DFT results

When mitrofanovite Pt3Te4 [R-3m] is calculated with r²SCAN, the Drude plasma energy is 4.1 eV, the rms Fermi velocity is 0.71 ×10⁶ m/s, the total DOS at the Fermi level (both spins) is 0.32 per eV per atom, the transport EPC parameter is 0.27, the energy below which phonons contribute 50% of the transport coupling constant λ_tr is 11 meV and the ħω_ph at 50% of cumulative ρ(77 K) is 9.3 meV.
We ran PBEsol+SOC on orthorhombic BaCuSn2 [Cmcm] and found that its Drude plasma energy is 3.8 eV, its rms Fermi velocity is 0.60 ×10⁶ m/s, its total DOS at the Fermi level (both spins) is 0.41 per eV per atom, its EPC constant λ is 0.48, its transport EPC parameter is 0.49 and its energy below which phonons contribute 50% of the transport coupling constant λ_tr is 8.5 meV.
When tetragonal AlCoGa4 [I4/mcm] is calculated with r²SCAN, the Drude plasma energy is 2.9 eV, the rms Fermi velocity is 0.37 ×10⁶ m/s, the total DOS at the Fermi level (both spins) is 0.37 per eV per atom, the EPC constant λ is 0.67, the transport EPC parameter is 0.67 and the energy below which phonons contribute 50% of the transport coupling constant λ_tr is 14 meV.
When Ba2PtCu [R3m] is calculated with PBEsol+SOC, the Drude plasma energy is 3.1 eV, the rms Fermi velocity is 0.35 ×10⁶ m/s, the logarithmic moment ω_ln of the Eliashberg function is 7.7 meV, the ħω̄_2 is 9.9 meV, the electron-phonon coupling constant λ times mean square phonon energy is 34 meV² and the phonon energy at which the cumulative electron-phonon coupling λ(ω) reaches half its total is 7.8 meV.